Computed values

Compound  Space group  Case  Functional  Remark  Result
NiV2S4  #12  cell parameters taken from NiAl2S4  PBEsol+DMFT  -  electronic heat capacity coefficient 33.642 mJ/(mol K²)
NiGa intermetallic  -  -  r²SCAN  -  ΔV/V on formation from the elements -19.77 %; enthalpy of formation from the elements -69.70 kJ/mol; energy above the convex hull of competing phases 7.56 kJ/mol; tensile modulus 140.200 GPa; bulk modulus 176.4 GPa; isotropic shear modulus G 51.2 GPa
Ge3N4  #220  -  r2SCAN, quasi-harmonic to first order, at constant pressure, with the electrons' part, if any  -  constant-pressure heat capacity Cp at 300 K computed with the r2SCAN functional 114.8 J/(mol K)
Ta3Ni4  #139  [100] axis strained uniaxially by +1%  PBEsol+DMFT  -  electronic heat capacity coefficient 9.520 mJ/(mol K²)
Fe4Ni5Pt  #12  -  r²SCAN  -  energy above the hull (EAH) 20 meV/atom; E_coh 4.91 eV per atom; total DOS at the Fermi energy 0.60 per eV per atom; band-structure Sommerfeld coefficient γ_band 14.1 mJ/(mol K²); mass density 10.17 g/cm3; formation enthalpy with spin-orbit coupling -0.149 eV per atom
HfBr3  P63/mcm  -  r2SCAN+rVV10  -  energy above the hull (EAH) 8 meV/atom; total DOS at the Fermi energy 0.24 per eV per atom; band-structure Sommerfeld coefficient γ_band 2.24 mJ/(mol K²); mass density 5.82 g/cm3; formation enthalpy with spin-orbit coupling -1.480 eV per atom
Ca2Au4Zn3Al  #115  -  r²SCAN  -  energy above the hull (EAH) 31 meV/atom; E_coh 3.14 eV per atom; total DOS at the Fermi energy 0.43 per eV per atom; band-structure Sommerfeld coefficient γ_band 10.1 mJ/(mol K²); mass density 9.01 g/cm3; formation enthalpy with spin-orbit coupling -0.575 eV per atom
triclinic NiV2O6  -  -  r2SCAN+U  -  50 K vibrational entropy 5.4 J/(mol K); 100 K vibrational entropy 29.7 J/(mol K); 200 K vibrational entropy 93.6 J/(mol K); 298 K vibrational entropy 151.2 J/(mol K); 600 K vibrational entropy 279.9 J/(mol K); 1000 K vibrational entropy 387.9 J/(mol K)
Li3TcH6  #58  -  r²SCAN  -  energy above the hull (EAH) 39 meV/atom; E_coh 2.81 eV per atom; total DOS at the Fermi energy 0.11 per eV per atom; band-structure Sommerfeld coefficient γ_band 2.5 mJ/(mol K²); mass density 2.86 g/cm3
Hf3Co4Si4  #71  -  r2SCAN, quasi-harmonic to first order, at constant pressure, with the electrons' part, if any  -  constant-pressure heat capacity Cp at 300 K computed with the r2SCAN functional 249 J/(mol K)
PrCuAl  #189  -  r²SCAN  -  energy above the hull (EAH) 0.0 meV/atom; total DOS at the Fermi energy 0.63 per eV per atom; band-structure Sommerfeld coefficient γ_band 4.44 mJ/(mol K²); mass density 6.14 g/cm3
amorphous MoNb (atomic ratio Mo:Nb = 64:36)  -  -  r²SCAN  a learned potential made the glass  D(EF) 0.87 per eV per atom; γ_bare 2.4 ×10⁻⁴ k_B/K per atom
BaGe2NbN5  #160  -  PET-MAD, harmonic, at constant volume, on a structure that the potential relaxed and DFT didn't  -  harmonic phonon heat capacity at 298 K calculated with a machine-learned potential 162.9 J/(mol K)
SrAgBi  #62  -  r2SCAN+rVV10  -  energy above the hull (EAH) 6 meV/atom; E_coh 3.26 eV per atom; total DOS at the Fermi energy 0.009 per eV per atom; band-structure Sommerfeld coefficient γ_band 0.06 mJ/(mol K²); mass density 7.81 g/cm3; formation enthalpy with spin-orbit coupling -0.687 eV per atom
Mg2RhAl  #99  -  r²SCAN  -  energy above the hull (EAH) 103 meV/atom; E_coh 3.59 eV per atom; total DOS at the Fermi energy 0.35 per eV per atom; band-structure Sommerfeld coefficient γ_band 3.32 mJ/(mol K²); mass density 4.32 g/cm3
RuAgO4  I-4  -  PBEsol+DMFT  -  electronic heat capacity coefficient 23.202 mJ/(mol K²)